Simulation summary

Calculations on F8Ge2W (#2) with r²SCAN+U+rVV10 yield an electron effective mass m* (in-plane) of 12 m_0, a me* (DOS) of 13 m_0, an effective density of states in the conduction band at room temperature of 1.1e+21 cm⁻³, a CB1–CB2 separation within the CBM spin channel of 0.89 eV, a hole effective mass of 31 m_0 and a mh* (∥ layers) of 27 m_0. Calculations on the nickel cobalt bromide Ni5CoBr12 (#12) with r²SCAN+U+rVV10 yield an electron effective mass m* (in-plane) of 3.3 m_0, a me* (DOS) of 12 m_0, an effective density of states in the conduction band at room temperature of 1.1e+21 cm⁻³, a CB1–CB2 separation within the CBM spin channel of 0.00 eV, an opposite-spin CB edge relative to the overall CB minimum of 0.02 eV and a hole effective mass of 2.3 m_0. Calculations on NaYI4 (P2/m) with r²SCAN+rVV10 yield an electron effective mass m* (in-plane) of 0.69 m_0, a me* (DOS) of 3.4 m_0, an effective density of states in the conduction band at room temperature of 1.6e+20 cm⁻³, a gap to the next-higher conduction band of 1.12 eV, a hole effective mass of 1.4 m_0 and a mh* (∥ layers) of 1.4 m_0. With r2SCAN, we obtain for F3IPb2 (#63) an electron effective mass m* (in-plane) of 0.42 m_0, a me* (DOS) of 0.52 m_0, an effective density of states in the conduction band at room temperature of 9.5e+18 cm⁻³, a gap to the next-higher conduction band of 0.00 eV, a hole effective mass of 1.3 m_0 and a mh* (∥ layers) of 0.89 m_0. Calculations on Co2(TeO3)Cl2 (P21/m) with r²SCAN+U+rVV10 yield an electron effective mass m* (in-plane) of 14 m_0, a me* (DOS) of 17 m_0, an effective density of states in the conduction band at room temperature of 1.7e+21 cm⁻³, a CB1–CB2 separation within the CBM spin channel of 0.00 eV, a hole effective mass of 3.1 m_0 and a mh* (∥ layers) of 2.6 m_0. Calculations on Mn2SiO3(OH)2·H2O (Pca21) with r²SCAN+U+rVV10 yield an electron effective mass m* (in-plane) of 0.43 m_0, a me* (DOS) of 0.44 m_0, an effective density of states in the conduction band at room temperature of 7.3e+18 cm⁻³, a CB1–CB2 separation within the CBM spin channel of 1.04 eV, a hole effective mass of 43 m_0 and a mh* (∥ layers) of 31 m_0. With r²SCAN+rVV10, we obtain for PdS2 (C2/m) an electron effective mass m* (in-plane) of 0.35 m_0, a me* (DOS) of 0.93 m_0, an effective density of states in the conduction band at room temperature of 2.2e+19 cm⁻³, a gap to the next-higher conduction band of 0.10 eV, a hole effective mass of 0.76 m_0 and a mh* (∥ layers) of 1.1 m_0. Calculations on Ag2TeO3 (C2/m) with r²SCAN+rVV10 yield an electron effective mass m* (in-plane) of 1.3 m_0, a me* (DOS) of 1.7 m_0, an effective density of states in the conduction band at room temperature of 5.3e+19 cm⁻³, a gap to the next-higher conduction band of 1.68 eV, a hole effective mass of 2.2 m_0 and a mh* (∥ layers) of 1.6 m_0. With r²SCAN+U+rVV10, we obtain for B2MnO6Sn2 (#12) an electron effective mass m* (in-plane) of 0.38 m_0, a me* (DOS) of 0.57 m_0, an effective density of states in the conduction band at room temperature of 1.1e+19 cm⁻³, a CB1–CB2 separation within the CBM spin channel of 1.50 eV, a hole effective mass of 4.2 m_0 and a mh* (∥ layers) of 3.2 m_0. With r²SCAN+rVV10, we obtain for BF13Sn5 (#14) an electron effective mass m* (in-plane) of 4.0 m_0, a me* (DOS) of 6.5 m_0, an effective density of states in the conduction band at room temperature of 4.1e+20 cm⁻³, a gap to the next-higher conduction band of 0.00 eV, a hole effective mass of 18 m_0 and a mh* (∥ layers) of 29 m_0. Calculations on the yttrium aluminum selenide YAlSe3 (#40) with r²SCAN+rVV10 yield an electron effective mass m* (in-plane) of 0.44 m_0, a me* (DOS) of 1.1 m_0, an effective density of states in the conduction band at room temperature of 3e+19 cm⁻³, a gap to the next-higher conduction band of 0.05 eV, a hole effective mass of 1.5 m_0 and a mh* (∥ layers) of 1.3 m_0. Calculations on C15H14CoN2O4 (P-1) with r²SCAN+rVV10 yield an electron effective mass m* (in-plane) of 2.4 m_0, a me* (DOS) of 5.1 m_0, an effective density of states in the conduction band at room temperature of 2.9e+20 cm⁻³, a CB1–CB2 separation within the CBM spin channel of 0.01 eV, a hole DOS effective mass of 22 m_0 and a VB effective density of states at room temperature of 2.6e+21 cm⁻³. With r²SCAN+rVV10, we obtain for Sm(NH2SO3)3·2H2O (#2) an electron effective mass m* (in-plane) of 0.88 m_0, a me* (DOS) of 0.74 m_0, an effective density of states in the conduction band at room temperature of 1.6e+19 cm⁻³, a gap to the next-higher conduction band of 0.12 eV, a hole effective mass of 19 m_0 and a mh* (∥ layers) of 29 m_0. With r²SCAN+rVV10, we obtain for ordered W0.5Mo0.5Se2 (#35) an electron effective mass m* (in-plane) of 0.82 m_0, a me* (DOS) of 1.3 m_0, an effective density of states in the conduction band at room temperature of 3.6e+19 cm⁻³, a gap to the next-higher conduction band of 0.03 eV, a hole effective mass of 0.97 m_0 and a mh* (∥ layers) of 0.96 m_0. Calculations on CuMnP2S6 (#5) with r²SCAN+rVV10 yield an electron effective mass m* (in-plane) of 1.1 m_0, a me* (DOS) of 3.6 m_0, an effective density of states in the conduction band at room temperature of 1.7e+20 cm⁻³, a CB1–CB2 separation within the CBM spin channel of 1.57 eV, a hole effective mass of 2.3 m_0 and a mh* (∥ layers) of 1.9 m_0. Calculations on C12H12DyNaO12 (#20) with r²SCAN+rVV10 yield an electron effective mass m* (in-plane) of 2.4 m_0, a me* (DOS) of 3.1 m_0, an effective density of states in the conduction band at room temperature of 1.4e+20 cm⁻³, a gap to the next-higher conduction band of 0.52 eV, a hole effective mass of 3.1 m_0 and a mh* (∥ layers) of 2.0 m_0. Calculations on TiSn2Se6 (C2/m) with r²SCAN+rVV10 yield an electron effective mass m* (in-plane) of 0.78 m_0, a me* (DOS) of 3.4 m_0, an effective density of states in the conduction band at room temperature of 1.6e+20 cm⁻³, a gap to the next-higher conduction band of 0.49 eV, a hole effective mass of 0.44 m_0 and a mh* (∥ layers) of 0.35 m_0. With r²SCAN+rVV10, we obtain for C5H10CuO6 (P21) an electron effective mass m* (in-plane) of 4.6 m_0, a me* (DOS) of 9.1 m_0, an effective density of states in the conduction band at room temperature of 6.8e+20 cm⁻³, a CB1–CB2 separation within the CBM spin channel of 0.00 eV, an opposite-spin CB edge relative to the overall CB minimum of 2.38 eV and a hole effective mass of 4.7 m_0. Calculations on the thallium bismuth chloride Tl4BiCl7 (#12) with r²SCAN+rVV10 yield an electron effective mass m* (in-plane) of 0.21 m_0, a me* (DOS) of 3.2 m_0, an effective density of states in the conduction band at room temperature of 1.4e+20 cm⁻³, a gap to the next-higher conduction band of 1.19 eV, a hole effective mass of 1.6 m_0 and a mh* (∥ layers) of 1.5 m_0.